At the r²SCAN level, Sn₂Li₉Si [P2/m] shows a total spin moment per formula unit of 0.00 μB.
According to PBE+U, Na2FeGe2O6 [Fdd2] (remark: another spin order may be lower) has a total spin moment of 4.00 μB/formula unit.
At the r²SCAN level, RuFe₂ScC [P4/mmm] shows a total magnetic moment of 0.00 μB/formula unit.
At the GGA-PBEsol level, MnCaBaO₄ [I4mm] shows a magnetic moment of 0.00 μB per formula unit.
At the r²SCAN level, AmOF [R-3m] shows a magnetic moment of 0.00 μB per formula unit.
At the GGA-PBE level, Cr₅B₂P [I4/mcm] shows a net moment of 0.00 μB/formula unit.
At the r²SCAN+U level, BaFe₂Se₄O₁₂ [P2/c] shows a total spin moment per formula unit of 0.00 μB.
According to HSE06+D3, SnGeO₃ [R-3] has a total spin moment per formula unit of 0.00 μB.
According to optB88-vdW, KFeO2 [Pbca] (remark: in its own antiferromagnetic order) has a total spin moment of 0.00 μB/formula unit.
At the r²SCAN level, CdLi₂SiO₄ [I-42m] shows a net moment per formula unit of 0.00 μB.
At the r²SCAN level, MoNpC₂ [Pnma] shows a total spin moment of 0.00 μB/formula unit.
At the PBEsol+SOC level, Ti2FeIr2CuGa2 [P-4m2] (remark: other calculations of this phase find no net moment) shows a net moment of 0.99 μB per formula unit.
At the GGA-PBE level, CoVCrC2 [Pnnm] shows a total magnetic moment of 0.00 μB/formula unit.
At the r²SCAN level, Ir₃TiZr₂ [Imma] shows a total spin moment of 0.00 μB/formula unit.
At the PBE+U level, VRbCsF₇ [Pmmn] shows a total magnetic moment of 0.00 μB/formula unit.
According to r²SCAN, VGaSi₂₂O₄₈ [C2] has a net magnetic moment per formula unit of 0.00 μB.